Simulation summary

InNSc$_2$Y in P4/mmm
functional: GGA-PBEsol
unit cell volume (5 atoms): 93.63 Å³

CmB$_3$O$_6$ in C2/c
functional: r²SCAN
conventional cell volume (40 atoms): 404.0 Å³
volume per atom: 10.10 Å³

O$_6$Sn$_2$TiZr in P4/mmm
functional: SevenNet-l3i5 (machine-learned potential)
conventional cell volume: 135.4 Å³
number of atoms in the cell: 10

CuO$_2$Sr in Cmmm
functional: HSE12s+SOC
cell volume (8 atoms): 104.3 Å³

AgHgCdSiS4 in I-4
functional: BLYP
unit cell volume (16 atoms): 424.3 Å³

LuCrRh6 in P4/mmm
functional: GGA-PBEsol
unit cell volume: 113.3 Å³
number of atoms in the cell: 8
volume per atom: 14.16 Å³

TiPd3 in Pmmn
functional: r²SCAN
cell volume: 119.1 Å³
number of formula units Z: 2

BaHfO$_6$SrTi in Pmm2
functional: SevenNet-0 (machine-learned potential)
unit cell volume: 137.7 Å³
number of formula units Z: 1
volume per atom: 13.77 Å³

Cd$_2$Se$_3$Zn in Imm2
functional: LDA
unit cell volume: 305.7 Å³
number of formula units Z: 2
volume per atom: 25.47 Å³

Bi2FeAlO6 in P4/mmm
functional: GGA-PBEsol
remark: doubtful
unit cell volume (Z = 1): 106.4 Å³

LaRu2P2 in I4/mmm
functional: GGA-PBEsol
unit cell volume (10 atoms): 170.6 Å³

Ba2Cl3F in Pn-3m
functional: LDA
unit cell volume (Z = 2): 336.5 Å³

MgS in F-43m
functional: B3LYP
unit-cell volume: 184.7 Å³
number of atoms in the cell: 8

Cu$_2$HfPt in P4/mmm
functional: GGA-PBEsol
conventional cell volume (4 atoms): 59.08 Å³

In2O in P63mc
functional: r²SCAN
unit cell volume (6 atoms): 120.8 Å³

Al$_6$CuTi in P4/mmm
functional: r²SCAN
unit-cell volume: 121.1 Å³
number of formula units Z: 1

Br$_2$F$_4$GeRb$_2$ in I4/mmm
functional: r2SCAN+rVV10
unit-cell volume (18 atoms): 433.7 Å³

Al2Ga4P5As in P1
functional: GGA-PBEsol
conventional cell volume (12 atoms): 247.5 Å³

PtScSn in P$\bar{6}$2c
functional: r²SCAN
volume of the conventional unit cell: 350.1 Å³
number of formula units Z: 6

trirutile LiNbO$_6$W
functional: GGA-PBEsol
volume of the unit cell (18 atoms): 203.4 Å³
volume per atom: 11.30 Å³

AsGa$_3$In$_3$P$_2$Sb$_3$ in P1
functional: GGA-PBEsol
cell volume V: 327.9 Å³
number of atoms in the cell: 12

Ru$_2$TaTi in P4/mmm
functional: PET-MAD-S 1.6 (machine-learned potential)
cell volume V (4 atoms): 61.03 Å³
volume per atom: 15.26 Å³

As$_2$Se$_3$ (arsenic triselenide) in P$\bar{3}$m1
functional: SevenNet-l3i5+D3(BJ) (machine-learned potential)
volume of the conventional unit cell: 115.7 Å³
number of atoms in the cell: 5

GaInK$_2$O$_4$ in P2/m
functional: LDA
unit-cell volume: 102.4 Å³
number of formula units Z: 1